Ba2NpO3N (Immm) / r2SCAN / ΔE$_{hull}$ 11 meV/atom / cohesive energy per atom 5.84 eV/atom / calculated density 7.44 g/cm3 / formation energy with SOC -2.752 eV/atom